DFT results

When O10Sn2Ti3 [P1] is calculated with r²SCAN, the unit cell volume (Z = 2) is 333.6 Å³.
When Ga4TeSeS2 [P3m1] is calculated with PBE+D3(BJ), the conventional cell volume is 389.0 Å³ and the number of atoms in the cell is 16.
When KNb3O10Ra2 [Pm] is calculated with HSE, the unit cell volume (Z = 1) is 242.6 Å³.
When Al5As3Se3 [Pmm2] is calculated with GGA-PBEsol, the unit cell volume (Z = 1) is 262.0 Å³.
When CuN3Si2 [Imm2] is calculated with HSE, the conventional cell volume (Z = 2) is 116.9 Å³.
We ran r²SCAN on Hf2Ni9Cu [P4/mmm] and found that its unit cell volume is 143.8 Å³ and its number of atoms in the cell is 12.
When MgCd2ZnSe4 [P-42m] is calculated with PET-OMat-S (machine-learned potential), the volume of the conventional unit cell is 219.8 Å³ and the number of formula units Z is 1.
When O6Pb2SnZr [P4mm] is calculated with rSCAN, the unit cell volume (10 atoms) is 140.4 Å³.